Simulation summary

crystal	functional	remark	result
magnesium(0001) on lead(111), lattice match 2	r2SCAN+rVV10	-	work of separation 1.11 J/m²; shortest distance across 3.06 Å; contact potential 0.240 eV
Ti3AlN(100) on scandium monosulfide (100)	r2SCAN+rVV10	-	work of separation 1.52 J/m²; shortest distance across 2.29 Å; contact potential 1.09 eV
barium oxide (100) on copper antimony disulfide (001)	r2SCAN+rVV10	-	work of separation 0.798 J/m²; shortest distance across 1.94 Å; interface dipole -2.21 eV
Cu2CdSiSe4(110) on InGaN2(110) [wurtzite (10-10)]	r2SCAN+rVV10	-	work of separation 0.59 J/m²; shortest distance across 1.87 Å; interface dipole -0.24 eV
aluminum arsenide (110) on zinc chromite (110)	r2SCAN+rVV10	-	work of separation 1.87 J/m²; shortest distance across 1.83 Å; interface dipole 0.44 eV
niobium pentoxide (100) on magnesium aluminate (111)	r2SCAN+rVV10	-	work of separation 3.01 J/m²; shortest distance across 1.86 Å; interface dipole 2.99 eV
P213 CoSi(100) on Fm-3m LaBi(100)	r2SCAN+rVV10	-	work of separation 1.77 J/m²; shortest distance across 2.46 Å; contact potential 0.82 eV
strontium(0001) on ruthenium aluminide (111), lattice match 2	r2SCAN+rVV10	-	work of separation 3.08 J/m²; shortest distance across 3.03 Å; contact potential -1.71 eV
ditellurium pentoxide (001) on nickel tungstate (120)	r2SCAN+rVV10	-	work of separation 0.88 J/m²; shortest distance across 1.96 Å; interface dipole -0.38 eV
hexagonal molybdenum ditelluride (0001) on boron phosphide (110)	r2SCAN+rVV10	-	work of separation 0.336 J/m²; shortest distance across 3.59 Å; interface dipole -0.291 eV
lead selenide (100) on magnesium telluride (10-10), lattice match 2	r2SCAN+rVV10	-	work of separation 0.394 J/m²; shortest distance across 2.67 Å; interface dipole -1.03 eV
lithium chloride (100) on tetragonal hafnium oxide (001)	r2SCAN+rVV10	-	work of separation 1.09 J/m²; shortest distance across 1.90 Å; interface dipole -0.921 eV
P42/mnm MgF2(110) on P42/nmc HfO2(100)	r2SCAN+rVV10	-	work of separation 0.88 J/m²; shortest distance across 2.06 Å; interface dipole 1.52 eV
tantalum triselenide (10-1) on copper(110)	r2SCAN+rVV10	-	work of separation 1.07 J/m²; shortest distance across 2.28 Å; contact potential 0.707 eV
barium fluoride (111) on potassium bromate (11-20)	r2SCAN+rVV10	-	work of separation 0.431 J/m²; shortest distance across 2.64 Å; interface dipole -0.262 eV
6H silicon carbide (0001)B on calcium magnesium nitride (0001)	r2SCAN+rVV10	-	work of separation 2.82 J/m²; shortest distance across 1.66 Å; interface dipole 1.25 eV
aluminum(110) on tetragonal lead titanate (100)	r2SCAN+rVV10	this method failed a lab check: work of separation	work of separation 1.33 J/m²
F-43m InP(110) on P-4m2 AlInAs2(100) [zincblende (110)]	r2SCAN+rVV10	-	work of separation 1.82 J/m²; shortest distance across 2.37 Å; interface dipole -0.10 eV
P4/nmm PrOI(001) on P63/mmc LaSeF(10-10)	r2SCAN+rVV10	-	work of separation 0.48 J/m²; shortest distance across 2.65 Å; interface dipole 0.59 eV
AlInP2(112) [zincblende (110)] on tungsten diselenide (0001)	r2SCAN+rVV10	-	work of separation 0.264 J/m²; shortest distance across 3.43 Å; interface dipole 0.119 eV
I41/amd TiO2(101) on Cmcm CsCuO(110)	r2SCAN+rVV10	-	work of separation 0.489 J/m²; shortest distance across 2.82 Å; interface dipole 3.40 eV
iridium oxide (100) on ZrGeTe4(010)	r2SCAN+rVV10	this method failed a lab check: work of separation	work of separation 0.677 J/m²
ruthenium dioxide (100) with a titanium aluminide (101) overlayer	r2SCAN+rVV10	the interface didn't stay intact; this method failed its lab check	work of separation 6.04 J/m²; work of adhesion (at most twice the metal's surface energy) 4.09 J/m²; contact angle 0 degrees
Fm-3m TaN(100) on Fm-3m VN(100)	r2SCAN+rVV10	-	work of separation 2.20 J/m²; shortest distance across 2.10 Å; contact potential -0.80 eV
P63/mmc Hf(0001) on P4/nmm NdSF(001)	r2SCAN+rVV10	this method failed a lab check: work of separation	work of separation 2.29 J/m²
Zr2N2S(0001) on chromium(III) chloride (0001)	r2SCAN+rVV10	-	work of separation 0.34 J/m²; shortest distance across 3.47 Å; interface dipole 0.38 eV
niobium carbide (110) with a copper(001) overlayer	r2SCAN+rVV10	-	work of separation 3.41 J/m²; work of adhesion (at most twice the metal's surface energy) 3.41 J/m²; contact angle 46 degrees; spacing 1.84 Å
lanthanum dihydride (111) on Zr5Ge3(0001)	r2SCAN+rVV10	-	work of separation 1.76 J/m²; shortest distance across 2.07 Å; contact potential -1.51 eV
magnesium germanium phosphide (001) on magnesium orthogermanate (110), lattice match 2	r2SCAN+rVV10	-	work of separation 1.78 J/m²; shortest distance across 1.82 Å; interface dipole -0.261 eV
LaZn5(11-21) on MgAu(110)	r2SCAN+rVV10	-	work of separation 1.93 J/m²; shortest distance across 2.48 Å; contact potential -0.290 eV
niobium iron antimonide (110) on titanium dioxide (110) [P4_2/mnm]	r2SCAN+rVV10	-	work of separation 1.21 J/m²; shortest distance across 1.92 Å; interface dipole -0.984 eV
iron rhodium (100) on iridium(100)	r2SCAN+rVV10	-	work of separation 5.15 J/m²; shortest distance across 2.41 Å